DFT results

CaZnMn3Si5O15 (space group P-1) by r²SCAN+U → me* (11° from c*) 0.44 m_e, conduction-band effective mass at 23° from [1−10] 0.46 m_e, conduction-band effective mass at 18° from [110] 0.47 m_e